Task: estimate the DFT-r2SCAN result for Sc₂Nb₄Al₃C₃ (#15).
Answer: C44 85.8 GPa, C55 84.5 GPa, C66 112 GPa, C15 3.9 GPa, C25 3.0 GPa and C35 0.1 GPa

Task: estimate the r2SCAN+rVV10 result for tetragonal Ag₂BaGeS₄ (001) covered by cubic SrZrO₃ (100).
Answer: separation work 0.76 J m⁻², smallest cross-interface atomic separation 2.39 Å and interface dipole potential step ΔV -1.71 eV